PET-OMat-S+D3(BJ) (machine-learned potential) run on 4H-SnS2, free-standing 2D crystal, 2 layers finished: cleaving energy = 0.3 J/m²
r2SCAN+rVV10 run on In2SeS (Cm), free-standing 2D crystal, 2 layers finished: cleaving energy = 0.2 J/m²
PBE+D3(BJ) run on MoSeTe (Pm), free-standing 2D crystal, 2 layers finished: cleaving energy = 0.6 J/m²
rev-vdW-DF2 run on WS2 (P6_3/mmc), free-standing 2D crystal, 2 layers finished: cleaving energy = 0.4 J/m²
PBE+D3(BJ) run on In3GaSe4 (Cm), sheet, 2 layers finished: cleaving energy = 0.3 J/m²
PET-MAD-S 1.6+D3(BJ) (machine-learned potential) run on Mo2SSe3 (Pmn21), sheet, 1 layer finished: cleaving energy = 0.4 J/m²
PBE+D3(BJ) run on Bi4Sb2Te9 (Cm), free-standing 2D crystal, 1 layer finished: cleaving energy = 0.4 J/m²
MACE-MPA-0+D3(BJ) (machine-learned potential) run on InGaSSe (P63mc), sheet, 4 layers finished: cleaving energy = 0.3 J/m²
PBE+D3(BJ) run on AuBiAsBr (R3m), sheet, 3 layers finished: cleaving energy = 0.5 J/m²
PBEsol+D3 run on In4Se3S (C2/m), free-standing 2D crystal, 2 layers finished: cleaving energy = 0.4 J/m²
PET-OMAD-S+D3(BJ) (machine-learned potential) run on Zn2PBr (R3m), free-standing 2D crystal, 4 layers finished: cleaving energy = 0.5 J/m²
LDA run on BAs (P6_3/mmc), free-standing 2D crystal, 2 layers finished: cleaving energy = 0.2 J/m²
PBE+D3(BJ) run on TiSn2SSe5 (Cm), sheet, 2 layers finished: cleaving energy = 0.4 J/m²
MACE-MPA-0+D3(BJ) (machine-learned potential) run on tetradymite (Bi2Te2S) (R-3m), free-standing 2D crystal, 1 layer finished: cleaving energy = 0.4 J/m²
vdW-DF-cx run on LaI3 (R-3), free-standing 2D crystal, 1 layer finished: cleaving energy = 0.2 J/m²
PBE+D3(BJ) run on In3Se2S (Cm), free-standing 2D crystal, 1 layer finished: cleaving energy = 0.3 J/m²
PBE+D3 run on CdI2-type SnSe2, free-standing 2D crystal, 2 layers finished: cleaving energy = 0.3 J/m²
r2SCAN+D3(BJ) run on In2AsBi (P4mm), free-standing 2D crystal, 2 layers finished: cleaving energy = 0.6 J/m²
PBE+D4 run on In2TeSe (R3m), free-standing 2D crystal, 3 layers finished: cleaving energy = 0.3 J/m²
PBE+D3(BJ) run on ZnSnBr6 (R3), free-standing 2D crystal, 1 layer finished: cleaving energy = 0.2 J/m²
PBE+D3(BJ) run on BiTaSe4 (P2/m), sheet, 2 layers finished: cleaving energy = 0.4 J/m²
CHGNet 0.3.0+D3(BJ) (machine-learned potential) run on W2S3Te (Pmc2_1), free-standing 2D crystal, 2 layers finished: cleaving energy = 0.6 J/m²
PET-OMat-S+D3(BJ) (machine-learned potential) run on In2PBr (Pmn2_1), free-standing 2D crystal, 1 layer finished: cleaving energy = 0.2 J/m²
rev-vdW-DF2 run on PdPtSTe (R3m), free-standing 2D crystal, 2 layers finished: cleaving energy = 0.7 J/m²